Q: What does PBE give for cubic SrCa3 in Pm-3m, cubic?
A: The energy of mixing from Ca and Sr in the Fm-3m structure is 14.50 meV/atom.